Computed values

* NpMgCa2N4 [I4/mmm, no. 139]: DFT (r2SCAN) E_hull 46 meV per atom, cohesive energy 4.99 eV/atom, mass density 5.98 g/cm3, ΔHf (incl. SOC) -1.337 eV/atom
* Mo2HfO5 [Cmcm, no. 63]: r2SCAN+U elastic shear modulus 55 GPa, Young's modulus of elasticity 149 GPa
* TaRhBa2O6 [Fm-3m, no. 225]: r2SCAN shifted to the HSE06 gap refractive index n (λ → ∞) 2.26, high-frequency dielectric constant 5.11, refractive index n (λ = 589 nm) 2.33, Abbe number (νd) 24, photon energy hν at the 1 per micron onset of direct absorption 3.43 eV, computed blueshift of the absorption onset from the bandgap 0.38 eV
* Cs5SbSe4Cl2 [Amm2, no. 38]: r2SCAN+rVV10 average volume per atom 42.5 Å3/atom
* RbCaYCl6 [P-31c]: r2SCAN+rVV10 VB1–VB2 splitting 0.00 eV
* Cr3GeC [Cmcm, no. 63], j: 0.55, double counting: fixed, bands: pbesol, kelvin: 600: PBEsol+DMFT at 600 K with J = 0.55 eV and a fixed double counting, paramagnetic PM-state E_gap (DMFT) 0.0 eV, m*/m_DFT from DMFT 1.59, γ per formula unit (DMFT) 24.8 mJ/(mol K²), largest long-lived local moment along one axis in paramagnetic DMFT 0.72 Bohr magnetons, maximum DMFT instantaneous local moment √⟨m_z²⟩ 2.04 Bohr magnetons
* TaTl2Na3Se6 [C2/m, no. 12]: r2SCAN+rVV10 number of 6s electrons per thallium atom in filled states 1.5, mean energy of the filled thallium 6s states measured from the Fermi level -5.29 eV, number of 6p electrons per thallium atom in filled states 1.3, number of 5d electrons per tantalum atom in filled states 3.6, number of 4p electrons per selenium atom in filled states 4.7, mean energy of the filled selenium 4p states measured from the Fermi level -2.51 eV
* adamite (Zn2AsO5H): DFT (r2SCAN) computed electronic band gap 2.80 eV
* CuRbH2F8 [C2/m, no. 12]: DFT (r2SCAN) me* 9.20 m_e
* NbSr2N3 [C2/c, no. 15], vanadium at the Nb position: r2SCAN with HSE06 band edges (remark: further charges may be stable) zero-phonon transition energy for hole capture by the q = -1 defect 2.99 eV, reorganization energy for hole capture by the q = -1 defect 0.40 eV, mean energy of the phonons coupled to hole capture by a centre of charge -1 75 meV, lower-bound Huang-Rhys factor for capture of a hole by the defect with charge -1 5.3, classical activation energy for non-radiative capture of a hole by the defect with charge -1 4.24 eV, Eem (radiative h⁺ capture, initial charge -1) 2.59 eV
* Au2CuPS4 [P1, no. 1]: DFT (r2SCAN) E_hull 57 meV per atom, cohesive energy 3.43 eV/atom, mass density 6.26 g/cm3, ΔHf (incl. SOC) -0.173 eV/atom
* NpNiLiS3 [P21/m, no. 11]: DFT (r2SCAN) absolute value of the spin moment μS at the Ni site (SOC included) 1.04 Bohr magnetons, absolute value of the spin moment μS at the Np site (SOC included) 3.10 Bohr magnetons
* ordered Hf0.5Zr0.5SiO4 [I-4m2, no. 119]: DFT (r2SCAN) VB1–VB2 splitting 0.17 eV
* Ti2CaO5 [Pbam, no. 55], native O interstitial (O_{i}): r2SCAN with HSE06 band edges (remark: further charges may be stable) ZPL of the conduction-band-to-defect transition (initial charge state -1) 2.16 eV, reorganization energy for electron capture by the q = -1 defect 1.43 eV, average phonon energy ⟨ħω⟩ for electron trapping at a defect of charge -1 61 meV, HR factor S, lower limit (e⁻ capture, charge state -1) 23.5, classical ΔEb for nonradiative electron capture at charge -1 0.09 eV
* Ga2Ni6Dy3 [Im-3m, no. 229]: DFT (r2SCAN) optical dielectric constant (real part, 633 nm) -15, dielectric loss factor ε″ at 633 nm wavelength 28
* magnesium nitride [P63/mmc, no. 194], calculated at 300 K: DFT (r2SCAN) force from third-order IFCs as % of that from second-order IFCs at classical thermal displacements 16, % of heat-carrying phonon scattering from 4ph processes 5, percentage contribution of tunneling to thermal conductivity 4
* Zn3AsICl2 [Pm, no. 6]: r2SCAN+SOC spin-splitting energy ΔE (VB) 0.00 meV, valence-band spin-splitting constant 0.06 eV Å, spin splitting of the conduction band 0.00 meV, CB spin-splitting coefficient α 0.12 eV Å
* InCuCoTi [F-43m, no. 216]: r2SCAN+SOC Co orbital moment for magnetization along [1 −1 1] 0.057 Bohr magnetons, Ti orbital moment for magnetization along [110] -0.001 Bohr magnetons, Co orbital moment for magnetization along [110] 0.060 Bohr magnetons
* CaSc4O6 [Cmcm]: DFT (r2SCAN) position of the reflectivity dip 460 nm, R at the reflectance dip 2 %
* tellurium dioxide [Fdd2, no. 43], F at the O position (FO): DD-RSH-CAM (remark: further charges may be stable) transition level (+1/−1) above Ev 3.47 eV, transition level (+1/−1) below Ec 2.02 eV
* AgRh2Mg8 [C2/m, no. 12]: DFT (r2SCAN) interband ε2 at 0.5 eV 67, interband ε2 at 0.75 eV 57, interband ε2 at 1 eV 32, interband ε2 at 1.25 eV 25, interband ε2 at 1.5 eV 20, interband ε2 at 2 eV 17
* Zn4S2SeTe [P-4m2], P substituting for S, 1 in 8: DFT (PBEsol) energy of substitution 1.76 eV
* Al2MnSi [P63/mmc, no. 194]: DFT (r2SCAN) elastic shear modulus 86 GPa, Young's modulus of elasticity 211 GPa
* α-Tl2Te2O5, neutral missing O atom (VO), Wyckoff position 4e at (0.23, 0.13, 0.74), O-rich limit: r2SCAN+rVV10 formation energy before relaxation 3.06 eV, ΔM_tot 0.0 Bohr magnetons
* Ag3AsO4 [C2/c]: hybrid DFT (HSE06) high-frequency dielectric constant 4.22, refr. index 2.06, optical birefringence 0.032, reflectance in the transparent region below the gap 0.119, electronic polarizability 14.5 Å³ per formula unit
* OsLa6O12 [R-3, no. 148], 189Os nuclear gamma resonance (NGR) spectrum: DFT (r2SCAN) δ(Os) relative to the ¹⁸⁹Ir source -0.84 mm/s
* In2C3N6 [R-3c, no. 167], native In interstitial (In_{i}), in equilibrium with the host's decomposition products: r2SCAN with HSE06 band edges (remark: further charges may be stable) formation energy at the VBM for charge state +3 -4.26 eV, formation energy at the VBM for charge state +2 -2.48 eV, formation energy at the VBM for charge state +1 -1.07 eV
* Zn2CaSb2 [P-3m1, no. 164], missing Ca atom (VCa), optimal growth conditions for forming the defect: r2SCAN+rVV10 with HSE06 band edges formation energy (EF = Eg/2) -0.03 eV
* alpha-zirconium diiodide, interstitial H atom (H_{i}), optimal growth conditions for forming the defect: r2SCAN+rVV10 with HSE06 band edges formation energy (EF = Eg/2) 0.56 eV
* HgHf2 [I4/mmm, no. 139]: DFT (r2SCAN) single-axis rms displacement u_rms (Hf, 298 K) 0.079 angstrom, single-axis rms displacement u_rms (Hg, 298 K) 0.106 angstrom
* monoclinic copper germanium sulfide, missing Cu atom (VCu), Wyckoff position 4a (0, 0.08, 0): r2SCAN with HSE06 band edges acceptor level (0/−1) above Ev 0.06 eV, acceptor level (0/−1) below Ec 1.14 eV
* TiPt5Si [I4/mmm], (116) surface: DFT (r2SCAN) surface energy per unit area 1.87 J/m2